We ran PET-OMat-S (machine-learned potential) on PbZnSn2SeS3 (Cm, monoclinic) (remark: doubtful: it relaxed to a cell whose proportions differ from the given one's by over 8%) and found that its ΔEf is -0.45 eV/atom.
We ran r2SCAN meta-GGA on the TbAgGa2(131) surface (Cmcm, orthorhombic) and found that its surface formation energy is 1.11 J m-2.
We ran r²SCAN+rVV10 on Co2PtTe6 (P-31m, trigonal) and found that its cobalt electric field gradient (Vzz) is 2.35 ×10²¹ V/m², its asymmetry parameter of the electric field gradient at Co is 0.00, its magnitude of e²qQ/h at the Co site is 23.9 MHz, its highest-frequency Co NQR line is 5.11 MHz, its tellurium electric field gradient (Vzz) is 16.7 ×10²¹ V/m² and its asymmetry parameter of the electric field gradient at Te is 0.61.
We ran r2SCAN meta-GGA on LaSc5In4 (P4/mmm, tetragonal) and found that its In 5s electron count per atom (filled states) is 1.2, its normalized first moment of the occupied In 5s projected density of states about EF is -5.95 eV, its In 5p electron count per atom (filled states) is 2.5 and its normalized first moment of the occupied In 5p projected density of states about EF is -2.53 eV.
We ran a dielectric-dependent hybrid+SOC on Ba0.5Sr0.5Hf0.5Ti0.5O3/LaxY1−xScO3 (x = 0.5) grown on GdScO3(001) (remark: this method failed a lab check: barrier for electrons) and found that its barrier height for electrons going from Ba0.5Sr0.5Hf0.5Ti0.5O3 to La0.5Y0.5ScO3 is 2.067 eV.
When Cr2SnTe4 (Fd-3m, cubic) is calculated with r²SCAN+rVV10, the chromium electric field gradient (Vzz) is -1.08 ×10²¹ V/m², the asymmetry parameter of the electric field gradient at Cr is 0.00, the magnitude of e²qQ/h at the Cr site is 3.91 MHz, the highest-frequency Cr NQR line is 1.95 MHz, the tin electric field gradient (Vzz) is 0.00 ×10²¹ V/m² and the tellurium electric field gradient (Vzz) is 25.9 ×10²¹ V/m².
When C10H10FeN4O10 (P-1) (at 1.5 GPa) is calculated with B3LYP, the maximum local spin moment is 3.571 μB.
When SrVHO2 (P4/mmm) is calculated with r2SCAN meta-GGA, the vibrational free energy at 50 K is 85 meV per atom, the vibrational free energy at 100 K is 83 meV per atom, the vibrational free energy at 200 K is 75 meV per atom, the vibrational free energy at 298 K is 60 meV per atom, the vibrational free energy at 600 K is -20 meV per atom and the vibrational free energy at 1000 K is -179 meV per atom.
When LaAlTeO6 (P-31c, trigonal) is calculated with r2SCAN meta-GGA, the average volume per atom is 13.0 A^3/atom.
We ran r2SCAN meta-GGA on ScHf3Pt12 (P4/mmm, tetragonal) and found that its mean Bader charge on scandium atoms is 1.73 e, its mean Bader charge on hafnium atoms is 2.00 e and its mean Bader charge on platinum atoms is -0.64 e.
When rhombohedral Y2Fe17 (R-3m) is calculated with r2SCAN meta-GGA (remark: metallic, and in good metals electrons carry most of the heat), the ratio of bulk modulus to shear modulus is 1.90, the longitudinal speed of sound is 5.73 km/s, the sound velocity vT (shear mode) is 3.19 km/s, the average sound velocity is 3.55 km/s, the Debye characteristic temperature is 441 K and the minimum lattice thermal conductivity is 1.2 W/(m K).
We ran r²SCAN+U shifted to the HSE06 gap on betaII-Li2MnSiO4 and found that its direct absorption edge (α = 1 μm⁻¹) is 5.25 eV, its calculated absorption onset relative to the band gap is 0.34 eV, its direct absorption edge (α = 10 μm⁻¹) is 6.50 eV, its direct optical absorption coefficient α at λ = 589 nm is 0.00 per μm and its theoretical maximum power conversion efficiency of a 0.5 μm thick solar cell from direct absorption is 0.0 %.